{"formula": "LaCu2Zn9", "sg": "I4_1/amd", "xc": "DFT (r2SCAN)", "nearest neighbours (Cu–Zn) [Å]": 2.50, "nearest neighbours (La–Zn) [Å]": 3.26}
{"formula": "C4H8N2O2S", "sg": "P-1", "xc": "r2SCAN+rVV10", "nearest neighbours (H–N) [Å]": 1.02, "nearest neighbours (C–H) [Å]": 1.07, "nearest neighbours (O–N) [Å]": 1.25, "nearest neighbours (C–N) [Å]": 1.33, "nearest neighbours (C–S) [Å]": 1.74}